| formula | space group | system | method | result |
|---|---|---|---|---|
| monoclinic Ti2Pd3Au4 | C2/m, No. 12 | - | DFT-r2SCAN | states at the Fermi level 0.40 per eV per atom |
| orthorhombic LaZnP | Cmcm, No. 63 | - | DFT-HSE06 | theoretical band gap 0.00 eV |
| tetragonal CoRhGa2 | P4/mmm, No. 123 | - | DFT-r2SCAN | plasma frequency 4.09 eV; rms Fermi velocity 4.72 ×10⁵ m/s; resistivity times mean free path 16.9 ×10⁻¹⁶ Ω m²; lowest plasma frequency 4.03 eV; highest plasma frequency 4.20 eV; resistivity times mean free path along best axis 15.4 ×10⁻¹⁶ Ω m² |
| tetragonal Na2CdSiSe4 | I-42m, No. 121 | - | MACE-MPA-0 (machine-learned potential) | formation energy -0.78 eV per atom |
| tetragonal Ni15Sb4As | P4/mmm, No. 123 | - | DFT-r2SCAN | volume 12.3 Å³ per atom |
| La4Sc | I4/mmm | (110) surface, 10.2 Å film | DFT-r2SCAN | work function 2.75 eV |
| tetragonal La4Pd3Sb8 | P-4m2, No. 115 | - | r2SCAN+rVV10 | formation energy -0.99 eV per atom |
| SrAu4ZnAl2 | R-3m | - | DFT-r2SCAN | permittivity at 633 nm (ε1) -7.2; permittivity at 633 nm (ε2) 16 |